First-principles data

According to DFT-r2SCAN, CaLaPt4 (F-43m) has a Ca-site V_zz of 0.00 ×10²¹ V/m² and a La-site V_zz of 0.00 ×10²¹ V/m².
According to r2SCAN shifted to the HSE06 gap, CuGaCl4 (Pna2_1) has a refractive index in the long-wavelength limit of 1.75, a high-frequency relative permittivity of 3.08, a real refractive index (589 nm) of 1.79, an optical anisotropy Δn in the long-wavelength limit of 0.021, a Δn(589 nm) of 0.026 and an Abbe number (ν_d) of 32.
At the DFT (LDA) level, MgHgZn2Se4 (P3m1) shows an atomic volume of 24 Å³ per atom.
At the r2SCAN+rVV10 level, CaSn2O3 (Pnma) (at 300 K) shows an a-axis lattice thermal conductivity of a single 100 nm grain of 6.5 W m-1 K-1, a κ_L along b in a single 100 nm grain of 1.1 W m-1 K-1 and a c-axis lattice thermal conductivity of a single 100 nm grain of 2.9 W m-1 K-1.
At the DFT-HSE06 level, neutral Pt on the Zr site in Zr3Ti2Pt3 (P6_3/mcm) (32-atom cell) shows an average DOS within approximately ±0.4 eV of the Fermi level of 0.697 states/eV per atom.
According to r2SCAN+SOC, perovskite-type RbNbO3 (Amm2) has a magnitude of the valence-band spin splitting of 0.00 meV and a conduction band spin-splitting energy of 0.00 meV.
At the DFT-r2SCAN level, WMnIr6 (P4/mmm) shows an interband part of Im ε(ω) at a photon energy of 3 eV of 31 and an interband part of Im ε(ω) at a photon energy of 5 eV of 9.7.
According to DFT-HSE06, a Ta vacancy defect in hexagonal perovskite Ba5Ta4O15 (site 2d at 1/3 2/3 0.9) has a (+/0) CTL above the VBM of 0.84 eV, a (+/0) CTL below the CBM of 3.69 eV, a (2-/5-) CTL above the VBM of 1.51 eV and a (2-/5-) CTL below the CBM of 3.02 eV.